Calculated properties

r²SCAN + spin-orbit coupling predicts that holes in Ca₃Mg₂Cu₂As₄ (calcium magnesium copper arsenide) [P3̄m1] (remark: The undoped crystal's own electrons and holes change the coefficient by 10 μV/K or more up to 10¹⁸ per cm³ at 600 K and up to 10¹⁹ at 900 K, and the second set's often at heavier doping and lower temperature too. Those values hang on the gap, and on giving electrons and holes the same relaxation time. r2SCAN usually makes a gap too narrow. HSE06 gives these bands a gap of 0.87 eV) has a maximum S²σ/τ at 300 K of 5.8 ×10¹⁰ W/(m K² s), a maximum S²σ/τ at 600 K of 13 ×10¹⁰ W/(m K² s) and a maximum S²σ/τ at 900 K of 20 ×10¹⁰ W/(m K² s).
r²SCAN + spin-orbit coupling gives conduction electrons in GaAlAsP [R3m] a maximum S²σ/τ at 300 K of 14 ×10¹⁰ W/(m K² s), a maximum S²σ/τ at 600 K of 52 ×10¹⁰ W/(m K² s) and a maximum S²σ/τ at 900 K of 100 ×10¹⁰ W/(m K² s).
HSE06 + spin-orbit coupling gives conduction electrons in CdSiN₂ [Pna2₁] a maximum S²σ/τ at 300 K of 2.4 ×10¹⁰ W/(m K² s), a maximum S²σ/τ at 600 K of 6.6 ×10¹⁰ W/(m K² s) and a maximum S²σ/τ at 900 K of 12 ×10¹⁰ W/(m K² s).
r²SCAN + spin-orbit coupling predicts that electrons in β′-MoO3 [P21/c] has a maximum S²σ/τ at 300 K of 14 ×10¹⁰ W/(m K² s), a maximum S²σ/τ at 600 K of 30 ×10¹⁰ W/(m K² s) and a maximum S²σ/τ at 900 K of 48 ×10¹⁰ W/(m K² s).
HSE06 + spin-orbit coupling predicts that conduction electrons in CuAuAl₂O₄ (copper gold aluminum oxide) [P6̄m2] has a highest power factor normalised by the relaxation time at 300 K with a Seebeck coefficient of magnitude no less than 100 microvolts per K of 4.6 ×10¹⁰ W/(m K² s) and a highest power factor normalised by the relaxation time at 600 K with a Seebeck coefficient of magnitude no less than 100 microvolts per K of 15 ×10¹⁰ W/(m K² s).
HSE06 + spin-orbit coupling predicts that conduction electrons in BaSrHf₂O₆ (barium strontium hafnium oxide) [I4̄2m] has a highest power factor normalised by the relaxation time at 300 K with a Seebeck coefficient of magnitude no less than 100 microvolts per K of 7.1 ×10¹⁰ W/(m K² s) and a highest power factor normalised by the relaxation time at 600 K with a Seebeck coefficient of magnitude no less than 100 microvolts per K of 26 ×10¹⁰ W/(m K² s).
r²SCAN + spin-orbit coupling gives holes in molybdomenite (PbSeO₃) a maximum S²σ/τ at 300 K of 8.3 ×10¹⁰ W/(m K² s), a maximum S²σ/τ at 600 K of 20 ×10¹⁰ W/(m K² s) and a maximum S²σ/τ at 900 K of 31 ×10¹⁰ W/(m K² s).
HSE06 + spin-orbit coupling predicts that holes in NASICON-type CaTi₄(PO₄)₆ (remark: The holes are so heavy that they may hop rather than move in bands, which the calculation assumes) has a maximum S²σ/τ at 300 K of 6.0 ×10¹⁰ W/(m K² s), a maximum S²σ/τ at 600 K of 5.1 ×10¹⁰ W/(m K² s) and a maximum S²σ/τ at 900 K of 4.6 ×10¹⁰ W/(m K² s).
HSE06 + spin-orbit coupling predicts that conduction electrons in ordered GeTe₀.₂₅Se₀.₇₅ [R3m] has a highest power factor normalised by the relaxation time at 300 K with a Seebeck coefficient of magnitude no less than 100 microvolts per K of 4.0 ×10¹⁰ W/(m K² s), a highest power factor normalised by the relaxation time at 600 K with a Seebeck coefficient of magnitude no less than 100 microvolts per K of 19 ×10¹⁰ W/(m K² s) and a highest power factor normalised by the relaxation time at 900 K with a Seebeck coefficient of magnitude no less than 100 microvolts per K of 46 ×10¹⁰ W/(m K² s).
r²SCAN + spin-orbit coupling predicts that conduction electrons in BaCu₂S₂ (barium copper sulfide) [I4/mmm] (remark: The undoped crystal's own electrons and holes change the coefficient by 10 μV/K or more up to 10¹⁹ per cm³ at 900 K, and the second set's often at heavier doping and lower temperature too. Those values hang on the gap, and on giving electrons and holes the same relaxation time. r2SCAN usually makes a gap too narrow. HSE06 gives these bands a gap of 1.45 eV) has a highest power factor normalised by the relaxation time at 300 K with a Seebeck coefficient of magnitude no less than 100 microvolts per K of 4.7 ×10¹⁰ W/(m K² s).
r²SCAN + spin-orbit coupling predicts that holes in low-temperature monoclinic BaBiO₃ [P2₁/c] (remark: The undoped crystal's own electrons and holes change the coefficient by 10 μV/K or more up to 10¹⁸ per cm³ at 300 K, up to 10²⁰ at 600 K and up to 10²⁰ at 900 K, and the second set's often at heavier doping and lower temperature too. Those values, of which some even have their sign reversed, hang on the gap, and on giving electrons and holes the same relaxation time. r2SCAN usually makes a gap too narrow. HSE06 gives these bands a gap of 0.60 eV) has a maximum S²σ/τ at 300 K of 30 ×10¹⁰ W/(m K² s), a maximum S²σ/τ at 600 K of 58 ×10¹⁰ W/(m K² s) and a maximum S²σ/τ at 900 K of 76 ×10¹⁰ W/(m K² s).
r²SCAN + spin-orbit coupling predicts that conduction electrons in Zn₃BeS₄ (zinc beryllium sulfide) [I4̄2m] has a highest power factor normalised by the relaxation time at 300 K with a Seebeck coefficient of magnitude no less than 100 microvolts per K of 2.0 ×10¹⁰ W/(m K² s) and a highest power factor normalised by the relaxation time at 600 K with a Seebeck coefficient of magnitude no less than 100 microvolts per K of 10 ×10¹⁰ W/(m K² s).
HSE06 + spin-orbit coupling gives conduction electrons in CaMg₂Ga₂N₄ (calcium magnesium gallium nitride) [Cm] a maximum S²σ/τ at 300 K of 2.0 ×10¹⁰ W/(m K² s), a maximum S²σ/τ at 600 K of 5.4 ×10¹⁰ W/(m K² s) and a maximum S²σ/τ at 900 K of 9.6 ×10¹⁰ W/(m K² s).
HSE06 + spin-orbit coupling predicts that conduction electrons in BiTeI [P3m1] has a highest power factor normalised by the relaxation time at 600 K with a Seebeck coefficient of magnitude no less than 100 microvolts per K of 7.9 ×10¹⁰ W/(m K² s).
HSE06 + spin-orbit coupling gives holes in BaZn(BO₃)F [P6̄] a maximum S²σ/τ at 300 K of 16 ×10¹⁰ W/(m K² s), a maximum S²σ/τ at 600 K of 32 ×10¹⁰ W/(m K² s) and a maximum S²σ/τ at 900 K of 36 ×10¹⁰ W/(m K² s).
r²SCAN + spin-orbit coupling gives conduction electrons in Sr₂ZnZrS₅ (strontium zinc zirconium sulfide) [Cmc2₁] a maximum S²σ/τ at 300 K of 7.9 ×10¹⁰ W/(m K² s), a maximum S²σ/τ at 600 K of 16 ×10¹⁰ W/(m K² s) and a maximum S²σ/τ at 900 K of 23 ×10¹⁰ W/(m K² s).
r²SCAN + spin-orbit coupling predicts that holes in SrCd₂As₂ (strontium cadmium arsenide) [P3̄m1] (remark: The undoped crystal's own electrons and holes change the coefficient by 10 μV/K or more up to 10¹⁸ per cm³ at 900 K, and the second set's often at heavier doping and lower temperature too. Those values hang on the gap, and on giving electrons and holes the same relaxation time. r2SCAN usually makes a gap too narrow. HSE06 gives these bands a gap of 0.84 eV) has a highest power factor normalised by the relaxation time at 300 K with a Seebeck coefficient of magnitude no less than 100 microvolts per K of 5.0 ×10¹⁰ W/(m K² s), a highest power factor normalised by the relaxation time at 600 K with a Seebeck coefficient of magnitude no less than 100 microvolts per K of 18 ×10¹⁰ W/(m K² s) and a highest power factor normalised by the relaxation time at 900 K with a Seebeck coefficient of magnitude no less than 100 microvolts per K of 40 ×10¹⁰ W/(m K² s).
HSE06 + spin-orbit coupling predicts that conduction electrons in InAsO₃ [R3m] has a maximum S²σ/τ at 300 K of 2.8 ×10¹⁰ W/(m K² s), a maximum S²σ/τ at 600 K of 7.8 ×10¹⁰ W/(m K² s) and a maximum S²σ/τ at 900 K of 14 ×10¹⁰ W/(m K² s).
r²SCAN + spin-orbit coupling gives holes in Ag₂SnSeS₂ [Cmc2₁] (remark: The undoped crystal's own electrons and holes change the coefficient by 10 μV/K or more up to 10¹⁹ per cm³ at 600 K and up to 10²⁰ at 900 K, and the second set's often at heavier doping and lower temperature too. Those values, of which some even have their sign reversed, hang on the gap, and on giving electrons and holes the same relaxation time. r2SCAN usually makes a gap too narrow. HSE06 gives these bands a gap of 1.04 eV) a maximum S²σ/τ at 300 K of 16 ×10¹⁰ W/(m K² s), a maximum S²σ/τ at 600 K of 34 ×10¹⁰ W/(m K² s) and a maximum S²σ/τ at 900 K of 46 ×10¹⁰ W/(m K² s).
r²SCAN + spin-orbit coupling predicts that conduction electrons in WCoB (tungsten cobalt boride) [Pnma] (remark: The undoped crystal's own electrons and holes change the coefficient by 10 μV/K or more up to 10²¹ per cm³ at 300 K, up to 10²¹ at 600 K and up to 10²¹ at 900 K, and the second set's often at heavier doping and lower temperature too. Those values hang on the overlap, and on giving electrons and holes the same relaxation time. r2SCAN can close a real gap. HSE06 gives these bands no gap) has a maximum S²σ/τ at 300 K of 0.56 ×10¹⁰ W/(m K² s), a maximum S²σ/τ at 600 K of 2.5 ×10¹⁰ W/(m K² s) and a maximum S²σ/τ at 900 K of 3.6 ×10¹⁰ W/(m K² s).
HSE06 + spin-orbit coupling predicts that conduction electrons in SrP₂ (strontium phosphide) [P2₁/c] has a maximum S²σ/τ at 600 K of 16 ×10¹⁰ W/(m K² s) and a maximum S²σ/τ at 900 K of 27 ×10¹⁰ W/(m K² s).
HSE06 + spin-orbit coupling gives holes in ZrPtSi (zirconium platinum silicide) [Pnma] a maximum S²σ/τ at 300 K of 11 ×10¹⁰ W/(m K² s), a maximum S²σ/τ at 600 K of 16 ×10¹⁰ W/(m K² s) and a maximum S²σ/τ at 900 K of 14 ×10¹⁰ W/(m K² s).
r²SCAN + spin-orbit coupling gives holes in Bi₂(SO₄)₃ [R3̄] (remark: The holes are so heavy that they may hop rather than move in bands, which the calculation assumes) a maximum S²σ/τ at 300 K of 7.2 ×10¹⁰ W/(m K² s), a maximum S²σ/τ at 600 K of 7.6 ×10¹⁰ W/(m K² s) and a maximum S²σ/τ at 900 K of 8.5 ×10¹⁰ W/(m K² s).
r²SCAN + spin-orbit coupling predicts that conduction electrons in YSiF₇ [P2₁] (remark: The electrons are so heavy that they may hop rather than move in bands, which the calculation assumes) has a maximum S²σ/τ at 300 K of 6.3 ×10¹⁰ W/(m K² s), a maximum S²σ/τ at 600 K of 7.3 ×10¹⁰ W/(m K² s) and a maximum S²σ/τ at 900 K of 6.3 ×10¹⁰ W/(m K² s).